First-principles data

- TaNbMo2 (space group Fm-3m): PBEsol density of states within about 0.2 eV of the Fermi level 0.583 states/eV per atom, mean Fermi velocity 8.119 10⁵ m/s, shear modulus (Hill average) 91.09 GPa, Young's modulus (Hill average) 242.7 GPa, elastic constant C11 409.1 GPa, elastic constant C12 156.5 GPa
- zinc-blende GaP (space group F-43m): PBE hole mass (harmonic mean over directions) 0.213 m_e [experimental value: hole mass 0.6 m_e (weighted average)]
- monoclinic Lu4Hf3N4S6 (space group Pm, No. 6): PBEsol density 8.24 g/cm³
- rhombohedral RbF3 (space group R-3m, No. 166): r2SCAN+rVV10 lowest optical vibration at Γ 126 cm⁻¹, highest vibration at Γ, with the longitudinal shift 634 cm⁻¹
- monoclinic NaAuTe (space group P2_1/m, No. 11): HSE06 with spin-orbit coupling theoretical band gap 2.04 eV
- tetragonal LiOs (space group P4/nmm, No. 129): PBE net magnetic moment 0.00 μB per atom
- triclinic LiV3S6 (space group P-1, No. 2), u: 5.1, double counting: fixed, kelvin: 600: PBEsol+DMFT at 600 K with U = 5.1 eV and a fixed double counting, paramagnetic paramagnet's gap by DMFT 0.0 eV, mass enhancement by DMFT 1.8, electronic heat capacity coefficient γ by DMFT, per formula unit 46.8 mJ/(mol K²), paramagnet's largest lasting local moment along one axis by DMFT 0.8 μB, largest instantaneous local moment along one axis by DMFT 1.95 μB
- cubic Li4Co3H12 (space group Im-3m, No. 229): r2SCAN density 2.82 g/cm³, cohesive energy 2.76 eV/atom, states at Fermi level 0.04 per eV per atom
- hexagonal GdC6 (space group P6/mmm, No. 191): r2SCAN density 5.14 g/cm³, cohesive energy 7.15 eV/atom, states at Fermi level 0.15 per eV per atom
- BaNiSi (space group Pnma), (103) surface, no spin: r2SCAN surface energy 0.78 J/m²
- monoclinic copper ferrite (CuFe2O4) (space group Cm, No. 8): r2SCAN density 5.43 g/cm³, cohesive energy 4.88 eV/atom [experimental value: CuFe2O4 (spinel): density 5.42 g/cm³ (293 K)]
- rhombohedral Na7SbS6 (space group R3, No. 146): r2SCAN theoretical Kane energy of the transition across the least direct gap 0.24 eV
- cubic Li2CaPb (space group Fm-3m, No. 225): r2SCAN+rVV10 formation energy -0.52 eV per atom
- rhombohedral CsH3 (space group R3m, No. 160), start: HSE06: GW (G₀W₀@HSE06) theoretical band gap 5.85 eV
- wurtzite GaN (space group P63mc): r2SCAN+rVV10 density 6.15 g/cm³, energy above competing phases -690 meV/atom, cohesive energy 4.63 eV/atom [experimental value: density 6.095 g/cm³ (wurtzite, 300 K), cohesive energy 4.48 eV per atom (wurtzite)]
- RbNaZrSe3 (space group C2/c): r2SCAN+rVV10 net magnetic moment 0.00 μB per atom
- monoclinic Sr4Cd4Pb3Te3 (space group Cm, No. 8), biaxially strained by -4.5% in the (001) plane, cell otherwise fixed: PBE density of states within about 0.4 eV of the Fermi level 0.319 states/eV per atom, energy relative to the unstrained cell 28.42 meV/atom, mean in-plane stress, positive in tension -3.254 GPa
- trigonal BaPb2As2 (space group P-3m1, No. 164): PBEsol lowest optical phonon at the zone centre (negative if imaginary) 50.57 cm⁻¹
- Heusler LaCu2In: PBE formation energy -0.28 eV per atom
- hexagonal PbThF6 (space group P-6, No. 174): the Bethe-Salpeter equation (on r2SCAN's bands) binding energy of the lowest singlet exciton by the Bethe-Salpeter equation 1.454 eV, height of the first bright exciton above the lowest singlet 0.000 meV, total oscillator strength of the first bright exciton 0.63 per nm³, best-polarised oscillator strength of the first bright exciton 0.9 per nm³, height of the lowest singlet exciton above the lowest triplet 568.5 meV
- fluorite-type CoSi2 (space group Fm-3m), -3% uniaxial strain along [001], other dimensions held: r2SCAN density of states within about 0.2 eV of the Fermi level 0.311 states/eV per atom, mean Fermi velocity 7.978 10⁵ m/s, Drude plasma energy (mean over directions) 6.686 eV, Drude plasma energy (in the basal plane) 6.757 eV, Drude plasma energy (along c) 6.542 eV, resistivity times mean free path, ρλ (mean over directions) 9.140 10⁻¹⁶ Ω m² [experimental value: unstrained CoSi2 (Fm-3m): plasma energy 5.8 eV (optical)]
- rhombohedral SiNF (space group R-3m, No. 166): r2SCAN+D4 density 2.95 g/cm³
- Li2ZrS3 (space group C2/m): PBE density 3.06 g/cm³, energy above competing phases 21 meV/atom, cohesive energy 4.60 eV/atom
- trigonal AgInSn (space group P3m1, No. 156), (11-20) slab, 6.8 Å thick film: PBE mean distance to the nearest neighbour 2.873 Å, distance between the film's outermost nuclei 5.426 Å, shortest distance between two atoms 2.811 Å
- tetragonal TiSiC2 (space group P-4m2, No. 115): PBEsol lowest optical phonon at the zone centre (negative if imaginary) 137.2 cm⁻¹
- Nb2Ru3Ge2 (space group R3m): r2SCAN volume 15.8 Å³ per atom
- orthorhombic K2ZnO2 (space group Cmc2_1, No. 36): r2SCAN theoretical band gap 1.46 eV
- rhombohedral lithium indium selenide (LiInSe2) (space group R-3m, No. 166): r2SCAN theoretical band gap 1.28 eV [experimental value: LiInSe2 (orthorhombic, Pna21): band gap 2.86 eV (direct)]
- rhombohedral CdIn4Sb4S (space group R3m, No. 160): r2SCAN+rVV10 density 5.51 g/cm³, energy above competing phases 36 meV/atom, cohesive energy 2.90 eV/atom, states at Fermi level 0.00 per eV per atom
- rhombohedral Ca2H2Te3 (space group R-3m, No. 166): r2SCAN+rVV10 formation energy -0.93 eV per atom
- TiWRhCu (space group P4mm): WC density of states within about 0.2 eV of the Fermi level 0.756 states/eV per atom, mean Fermi velocity 2.673 10⁵ m/s
- tetragonal Ag2NiVS4 (space group P-42c, No. 112): r2SCAN density 4.01 g/cm³, energy above competing phases 39 meV/atom, cohesive energy 3.90 eV/atom